Calculated properties

r2SCAN+SOC predicts that BiTeS (C2/m) (remark: The undoped crystal's own electrons and holes change the coefficient by 10 μV/K or more up to 10²⁰ per cm³ at 300 K, up to 10²⁰ at 600 K and up to 10²¹ at 900 K, and the second set's often at heavier doping and lower temperature too. Those values, of which some even have their sign reversed, hang on the overlap, and on giving electrons and holes the same relaxation time. r2SCAN can close a real gap. HSE06 gives these bands no gap) has an undoped Seebeck coefficient at room temperature of -77 uV/K, an undoped Seebeck coefficient at 600 K of -111 uV/K and an undoped Seebeck coefficient at 900 K of -116 uV/K.
r2SCAN+SOC predicts that CuHg2GaSe4 (I-42m) (remark: The undoped crystal's own electrons and holes change the coefficient by 10 μV/K or more up to 10¹⁹ per cm³ at 300 K, up to 10²⁰ at 600 K and up to 10²⁰ at 900 K, and the second set's often at heavier doping and lower temperature too. Those values, of which some even have their sign reversed, hang on the gap, and on giving electrons and holes the same relaxation time. r2SCAN can close a real gap) has an undoped Seebeck coefficient at room temperature of -73 uV/K, an undoped Seebeck coefficient at 600 K of -64 uV/K and an undoped Seebeck coefficient at 900 K of -61 uV/K.
HSE06+SOC predicts that SnAgAsTe3 (P21/m) has a Seebeck coeff. (intrinsic, 3rd most conductive direction, 300 K) of -451 uV/K, a Seebeck coeff. (intrinsic, 3rd most conductive direction, 600 K) of -310 uV/K and a Seebeck coeff. (intrinsic, 3rd most conductive direction, 900 K) of -248 uV/K.
HSE06+SOC gives InGeSe3 (P-31m) an undoped Seebeck coefficient at 900 K of -527 uV/K.
r2SCAN+SOC gives ZnK4P2 (R-3m) (remark: The undoped crystal's own electrons and holes change the coefficient by 10 μV/K or more up to 10¹⁸ per cm³ at 900 K, and the second set's often at heavier doping and lower temperature too. Those values hang on the gap, and on giving electrons and holes the same relaxation time. r2SCAN usually makes a gap too narrow. HSE06 gives these bands a gap of 1.69 eV) an undoped Seebeck coefficient at 900 K of -691 uV/K.
r2SCAN+SOC gives GaTe (R-3m) (remark: The undoped crystal's own electrons and holes change the coefficient by 10 μV/K or more up to 10¹⁸ per cm³ at 600 K and up to 10¹⁹ at 900 K, and the second set's often at heavier doping and lower temperature too. Those values, of which some even have their sign reversed, hang on the gap, and on giving electrons and holes the same relaxation time. r2SCAN usually makes a gap too narrow. HSE06 gives these bands a gap of 0.69 eV) a thermoelectric power of the undoped crystal parallel to the a axis at room temperature of -365 uV/K, a thermoelectric power of the undoped crystal parallel to the a axis at 600 K of -257 uV/K, a thermoelectric power of the undoped crystal parallel to the a axis at 900 K of -214 uV/K, a Seebeck coefficient along c at zero doping and T = 300 K of 285 uV/K, a Seebeck coefficient along c at zero doping and T = 600 K of 144 uV/K and a Seebeck coefficient along c at zero doping and T = 900 K of 95 uV/K.
r2SCAN+SOC gives BaS3 (barium trisulfide) (P21212) (remark: The undoped crystal's own electrons and holes change the coefficient by 10 μV/K or more up to 10¹⁸ per cm³ at 900 K, and the second set's often at heavier doping and lower temperature too. Those values hang on the gap, and on giving electrons and holes the same relaxation time. r2SCAN usually makes a gap too narrow. HSE06 gives these bands a gap of 1.98 eV) a thermoelectric power of the undoped crystal parallel to the a axis at 900 K of -177 uV/K, an intrinsic Sbb(900 K) of -625 uV/K and a Seebeck coefficient along c at zero doping and T = 900 K of -530 uV/K.
r2SCAN+SOC gives Ag6GeO8S (I41/amd) (remark: The undoped crystal's own electrons and holes change the coefficient by 10 μV/K or more up to 10²⁰ per cm³ at 300 K, up to 10²⁰ at 600 K and up to 10²¹ at 900 K, and the second set's often at heavier doping and lower temperature too. Those values, of which some even have their sign reversed, hang on the gap, and on giving electrons and holes the same relaxation time. r2SCAN can close a real gap. HSE06 gives these bands a gap of 0.78 eV) an undoped Seebeck coefficient at room temperature of -46 uV/K, an undoped Seebeck coefficient at 600 K of -57 uV/K and an undoped Seebeck coefficient at 900 K of -79 uV/K.
r2SCAN+SOC predicts that Sn4CaTe5 (I4/mmm) (remark: The undoped crystal's own electrons and holes change the coefficient by 10 μV/K or more up to 10¹⁹ per cm³ at 600 K and up to 10¹⁹ at 900 K, and the second set's often at heavier doping and lower temperature too. Those values hang on the gap, and on giving electrons and holes the same relaxation time. r2SCAN usually makes a gap too narrow. HSE06 gives these bands a gap of 0.32 eV) has a thermoelectric power of the undoped crystal parallel to the a axis at room temperature of 108 uV/K, a thermoelectric power of the undoped crystal parallel to the a axis at 600 K of 108 uV/K, a thermoelectric power of the undoped crystal parallel to the a axis at 900 K of 96 uV/K, a Seebeck coefficient along c at zero doping and T = 300 K of 114 uV/K, a Seebeck coefficient along c at zero doping and T = 600 K of 8 uV/K and a Seebeck coefficient along c at zero doping and T = 900 K of -12 uV/K.
HSE06+SOC gives CdAg2SiSe4 (I-42m) a thermoelectric power of the undoped crystal parallel to the a axis at 900 K of -512 uV/K and a Seebeck coefficient along c at zero doping and T = 900 K of -684 uV/K.
r2SCAN+SOC predicts that MgCuLaSe3 (P21/m) (remark: The undoped crystal's own electrons and holes change the coefficient by 10 μV/K or more up to 10¹⁸ per cm³ at 900 K, and the second set's often at heavier doping and lower temperature too. Those values hang on the gap, and on giving electrons and holes the same relaxation time. r2SCAN usually makes a gap too narrow. HSE06 gives these bands a gap of 1.49 eV) has a Seebeck coefficient along the maximum-conductivity direction at zero doping and T = 600 K of 67 uV/K, a Seebeck coefficient along the maximum-conductivity direction at zero doping and T = 900 K of 9 uV/K, an intrinsic Seebeck coefficient along the second most conductive axis at 600 K of -821 uV/K, an intrinsic Seebeck coefficient along the second most conductive axis at 900 K of -596 uV/K, a Seebeck coeff. (intrinsic, 3rd most conductive direction, 600 K) of -884 uV/K and a Seebeck coeff. (intrinsic, 3rd most conductive direction, 900 K) of -576 uV/K.
r2SCAN+SOC gives Si2BAs (I-42d) (remark: The undoped crystal's own electrons and holes change the coefficient by 10 μV/K or more up to 10¹⁸ per cm³ at 300 K, up to 10¹⁹ at 600 K and up to 10²⁰ at 900 K, and the second set's often at heavier doping and lower temperature too. Those values hang on the gap, and on giving electrons and holes the same relaxation time. r2SCAN usually makes a gap too narrow. HSE06 gives these bands a gap of 0.58 eV) a thermoelectric power of the undoped crystal parallel to the a axis at room temperature of -176 uV/K, a thermoelectric power of the undoped crystal parallel to the a axis at 600 K of -96 uV/K, a thermoelectric power of the undoped crystal parallel to the a axis at 900 K of -60 uV/K, a Seebeck coefficient along c at zero doping and T = 300 K of 485 uV/K, a Seebeck coefficient along c at zero doping and T = 600 K of 343 uV/K and a Seebeck coefficient along c at zero doping and T = 900 K of 298 uV/K.
r2SCAN+SOC gives Pd4Ti3Sb4 (I-42m) (remark: The undoped crystal's own electrons and holes change the coefficient by 10 μV/K or more up to 10¹⁸ per cm³ at 600 K and up to 10¹⁹ at 900 K, and the second set's often at heavier doping and lower temperature too. Those values hang on the gap, and on giving electrons and holes the same relaxation time) an undoped Seebeck coefficient at 600 K of 131 uV/K and an undoped Seebeck coefficient at 900 K of 94 uV/K.
HSE06+SOC predicts that defect chalcopyrite mercury selenogallate has a thermoelectric power of the undoped crystal parallel to the a axis at 900 K of -756 uV/K and a Seebeck coefficient along c at zero doping and T = 900 K of -640 uV/K.
HSE06+SOC gives Tl2Ba (P63/mmc) a thermoelectric power of the undoped crystal parallel to the a axis at room temperature of 2 uV/K, a thermoelectric power of the undoped crystal parallel to the a axis at 600 K of -13 uV/K, a thermoelectric power of the undoped crystal parallel to the a axis at 900 K of -24 uV/K, a Seebeck coefficient along c at zero doping and T = 600 K of -77 uV/K and a Seebeck coefficient along c at zero doping and T = 900 K of -73 uV/K.
r2SCAN+SOC gives ZnSiAsP (I212121) a thermoelectric power of the undoped crystal parallel to the a axis at 900 K of 147 uV/K, an intrinsic Sbb(900 K) of -64 uV/K and a Seebeck coefficient along c at zero doping and T = 900 K of -136 uV/K.